Computed values

According to DFT-PBEsol, a ZrNiGe(010) slab (space group Pnma) (7.7 Å slab) has a density of states within about 0.2 eV of the Fermi level of 0.903 states/eV per atom.

At the DFT-HSE06 level, CaIr2In7 (space group I4/mmm) shows a density of states within about 0.2 eV of the Fermi level of 0.468 states/eV per atom, a shear modulus (Hill average) of 30.58 GPa, a Young's modulus (Hill average) of 80.58 GPa, an elastic constant C11 of 124.1 GPa, an elastic constant C12 of 49.08 GPa and an elastic constant C13 of 58.00 GPa.

At the rev-vdW-DF2 level, ZrMoSnS6 (space group Cm) (remark: doubtful) shows a density of states within about 0.2 eV of the Fermi level of 0.395 states/eV per atom.

According to DFT-r2SCAN, Sc2SiSe (space group R-3m) has a density of states within about 0.2 eV of the Fermi level of 0.182 states/eV per atom and a mean Fermi velocity of 5.540 10⁵ m/s.

According to SCAN, PdNi3Ge2 (space group P4mm) has a density of states within about 0.2 eV of the Fermi level of 0.191 states/eV per atom.

At the DFT-PBEsol level, Co2Ag2Cu3 (space group R3m) shows a density of states within about 0.2 eV of the Fermi level of 0.780 states/eV per atom, a spin polarisation near the Fermi level of -60.46 % and a largest spin moment on one atom of 1.675 μB.

According to PBEsol+SOC, TaPt5 (space group P4/mmm) has a density of states within about 0.2 eV of the Fermi level of 1.132 states/eV per atom.

At the DFT-HSE06 level, a LaRuSn3(100) slab (space group I4mm) (9.5 Å slab) (remark: doubtful) shows a density of states within about 0.2 eV of the Fermi level of 0.452 states/eV per atom.

According to TPSS, BaPdAgGa (space group R3m) has a density of states within about 0.2 eV of the Fermi level of 0.590 states/eV per atom and a mean Fermi velocity of 5.257 10⁵ m/s.

At the AM05 level, vanadium disilicide (space group Fddd) (-1.5% (100) biaxial strain) shows a density of states within about 0.2 eV of the Fermi level of 0.510 states/eV per atom, an energy relative to the unstrained cell of 8.418 meV/atom and a mean in-plane stress, positive in tension of -7.460 GPa.

According to r2SCAN+D3(BJ)+SOC, Zn2Al3 (space group P-3m1) (cell parameters taken from Au2Al3) (remark: doubtful) has a density of states within about 0.2 eV of the Fermi level of 0.434 states/eV per atom.

According to DFT-PBEsol, Ti2S (space group P63/mmc) has a density of states within about 0.2 eV of the Fermi level of 0.702 states/eV per atom, a Drude plasma energy (mean over directions) of 2.006 eV, a Drude plasma energy (in the basal plane) of 2.064 eV, a Drude plasma energy (along c) of 1.885 eV, a resistivity times mean free path, ρλ (mean over directions) of 24.86 10⁻¹⁶ Ω m² and a resistivity times mean free path, ρλ (in the basal plane) of 23.41 10⁻¹⁶ Ω m².

At the DFT-PBEsol level, ScTiAu2 (space group Pmma) shows a density of states within about 0.2 eV of the Fermi level of 0.926 states/eV per atom and a spin polarisation near the Fermi level of 9.02 %.

At the HSE12s level, YRhBi2 (space group C2/m) shows a density of states within about 0.2 eV of the Fermi level of 0.551 states/eV per atom.

At the DFT-PBEsol level, Mg2Rh4ZnSi (space group P4/mmm) shows a density of states within about 0.2 eV of the Fermi level of 0.303 states/eV per atom, a shear modulus (Hill average) of 89.97 GPa, a Young's modulus (Hill average) of 231.2 GPa, an elastic constant C11 of 309.0 GPa, an elastic constant C12 of 110.6 GPa and an elastic constant C13 of 125.0 GPa.

At the WC level, Cu2Zn3 (space group R-3m) (cell parameters taken from Pd2Zn3) shows a density of states within about 0.2 eV of the Fermi level of 0.238 states/eV per atom.